At the r2SCAN level, YZn2Al2 in No. 139 shows an E_hull of 0.0 meV per atom, a cohesive energy of the solid of 3.32 eV atom⁻¹, a D(EF) of 0.26 per eV per atom, an unrenormalized Sommerfeld coefficient γ0 of 3.05 mJ/(mol K²) and a ρ_calc of 5.01 g/cm3. According to r2SCAN, TiPdGe in No. 189 has an E_hull of 30 meV per atom, a cohesive energy of the solid of 4.93 eV atom⁻¹, a D(EF) of 0.36 per eV per atom, an unrenormalized Sommerfeld coefficient γ0 of 2.55 mJ/(mol K²) and a ρ_calc of 8.08 g/cm3. At the r2SCAN level, FeCo4Ir in P4/mmm shows an E_hull of 23 meV per atom, a cohesive energy of the solid of 5.17 eV atom⁻¹, a D(EF) of 0.66 per eV per atom, an unrenormalized Sommerfeld coefficient γ0 of 9.36 mJ/(mol K²), a ρ_calc of 11.32 g/cm3 and a formation enthalpy with spin-orbit coupling of -0.054 eV atom⁻¹. At the r2SCAN level, Sc3PdO in No. 63 shows an E_hull of 44 meV per atom, a cohesive energy of the solid of 5.47 eV atom⁻¹, a D(EF) of 0.77 per eV per atom, an unrenormalized Sommerfeld coefficient γ0 of 9.05 mJ/(mol K²) and a ρ_calc of 5.17 g/cm3.